First-principles data

Formula  Space group  System  Theory  Remark  Result
orthorhombic TlCuHfSe3 (thallium copper hafnium selenide)  Cmcm  -  TM  -  computed band gap Eg 0.4 eV
MgZn4O5  Immm  +1% biaxial strain in the (001) plane  GGA-PBEsol  -  volume 10 Å3/atom
GaTi4S8  F-43m  -  r²SCAN  -  average Bader volume of Ga 12.9 Å3; average Bader volume of Ti 9.3 Å3; average Bader volume of S 25.0 Å3
hexagonal Ti3AsN2  P63/mmc  -  r²SCAN  -  width of the hyperbolic region 0.00 eV; average imaginary part of the interband relative permittivity (800–2500 nm) 53
rhombohedral TiV2MoO6 (titanium vanadium molybdenum oxide)  R3  +2.4% biaxial strain in the (11-20) plane  GGA-PBEsol  -  frequency of the lowest Γ-point optical mode (negative values denote imaginary frequencies) 165.2 cm⁻¹
monoclinic MgNb3O8 (magnesium niobium oxide)  Cm  -  HSE06  -  computed minimum direct energy gap 0.81 eV
tetragonal intermetallic CaYRh2  P4/mmm  -  r²SCAN  -  Vzz at the Rh nucleus -0.04 ×10²¹ V/m²; EFG asymmetry (Rh) 0.00
Ca2N–1L-antimonene interface  -  -  r²SCAN+rVV10  the sheet didn't stay whole  unrelaxed work of adhesion 1.75 J/m^2; interlayer distance 2.83 Å; contact work function 3.57 eV; vacuum-level shift ΔE_vac upon sheet adsorption 0.153 eV
(011)-oriented orthorhombic intermetallic Co2Pt surface  Immm  -  r²SCAN  -  γ_surf 2.0 J/m^2
olivine-type Cd2GeO4  Pnma  -  r²SCAN+rVV10  -  E_f -1.6 eV atom⁻¹
cubic Fr2LiYbBr6 (francium lithium ytterbium bromide)  Fm-3m  -  r²SCAN+rVV10  -  magnitude of ms(Yb) with SOC 0.72 μ_B
orthorhombic intermetallic Ti5Mo  Cmmm  -  HSE06  -  frequency of the lowest Γ-point optical mode (negative values denote imaginary frequencies) 104.4 cm⁻¹